DFT results

| crystal | symmetry | theory | result |
|---|---|---|---|
| La$_3$Mg$_7$In$_4$ | C2/m, #12 | r2SCAN | average Bader volume per La atom 27.4 Å³; average Bader volume per Mg atom 12.6 Å³; average Bader volume per In atom 49.8 Å³ |
| BaIr$_2$Si$_2$ | I4/mmm, #139 | r2SCAN | average Bader volume per Ba atom 25.4 Å³; average Bader volume per Ir atom 23.2 Å³; average Bader volume per Si atom 15.4 Å³ |
| Bi | Cmcm, #63 | r2SCAN+rVV10 | average Bader volume per Bi atom 33.7 Å³ |
| GaCr$_2$Se$_4$ | Fd$\bar{3}$m, #227 | r2SCAN | average Bader volume per Ga atom 16.4 Å³; average Bader volume per Cr atom 11.1 Å³; average Bader volume per Se atom 28.1 Å³ |